Calculated properties

Crystal, Space group, Theory, Result
BaCo2O4, Ama2, r²SCAN, unit-cell volume 427.6 Å³; number of formula units Z 4
Li2PbGeS4, I-42m, HSE, unit-cell volume (16 atoms) 333.3 Å³
VSSe, P63mc, rVV10, conventional cell volume 116.4 Å³; number of formula units Z 2
Ti2V2Si3Ni, Pm, PET-OMat-S (machine-learned potential), cell volume 111.3 Å³; number of formula units Z 1; volume per atom 13.91 Å³
Ag2ZnPbS2Te2, Fmm2, HSE, unit cell volume (Z = 4) 911.8 Å³; volume per atom 28.49 Å³
SrUHfS6, P-31c, r2SCAN+rVV10, volume of the conventional unit cell (Z = 2) 471.8 Å³
Rh2O3(II)-type gallium oxide, -, GGA-PBE, unit cell volume (20 atoms) 196.8 Å³
C6H4N2O2S3, P21/c, r2SCAN+rVV10, volume of the unit cell 842.5 Å³; number of atoms in the cell 68
Zr3SnC, Cmcm, r²SCAN, volume of the unit cell 380.6 Å³; number of atoms in the cell 20
PbZnPF, P4/nmm, SevenNet-l3i5 (machine-learned potential), volume of the conventional unit cell 145.3 Å³; number of formula units Z 2
CaAg4Zn2, I4/mmm, GGA-PBEsol, conventional cell volume 249.7 Å³; number of formula units Z 2
Ti2CSb, P63/mmc, rev-vdW-DF2, volume of the unit cell (Z = 2) 118.9 Å³
SnGeBi2Sb2Te8, P2, GGA-PBE, unit cell volume (14 atoms) 489.7 Å³
BaCaSi, Pnma, GGA-PBE, unit-cell volume 397.0 Å³; number of atoms in the cell 12
ZnNi4O5, C2/m, r2SCAN+U, cell volume (Z = 2) 185.2 Å³
VAl4, P21/m, r²SCAN, cell volume 592.0 Å³; number of formula units Z 8
Cs4AuCuAs2, C2/m, MS1, cell volume V 593.0 Å³; number of formula units Z 2
PbF2, Fm-3m, GGA-PBEsol, unit-cell volume 204.6 Å³; number of atoms in the cell 12
TmTaO4, P2/c, r2SCAN+rVV10, unit cell volume 140.4 Å³; number of atoms in the cell 12; volume per atom 11.70 Å³
BaScRhO6, P-31c, r²SCAN, volume of the unit cell 279.1 Å³; number of atoms in the cell 18
K2Au3, Immm, r²SCAN, conventional cell volume 269.8 Å³; number of atoms in the cell 10
Fe7Zn, Fm-3m, r²SCAN, unit cell volume (Z = 4) 388.8 Å³; volume per atom 12.15 Å³
Y2Ni4ZnGa3, P-4m2, r²SCAN, volume of the unit cell 159.4 Å³; number of atoms in the cell 10
LiTaSe2, P-6m2, GGA-PBEsol, volume of the conventional unit cell (4 atoms) 72.45 Å³